Computed values

lanthanum magnesium oxide (La₂MgO₄) (space group Cmce), free holes / HSE06 with spin–orbit coupling / Seebeck coefficient at 300 K (doping 1e+18 per cm³) 706 μV/K / Seebeck coefficient at 300 K (doping 1e+19 per cm³) 509 μV/K / Seebeck coefficient at 300 K (doping 1e+20 per cm³) 319 μV/K / Seebeck coefficient at 300 K (doping 1e+21 per cm³) 161 μV/K
bismuth magnesium oxide (Bi₂MgO₄) (space group C2/m) / DFT (r2SCAN) / rms displacement at 298 K (Bi, a) 0.094 Å / rms displacement at 298 K (Bi, b) 0.080 Å / rms displacement at 298 K (Bi, c) 0.098 Å / rms displacement at 298 K (Mg, a) 0.088 Å / rms displacement at 298 K (Mg, b) 0.101 Å / rms displacement at 298 K (Mg, c) 0.093 Å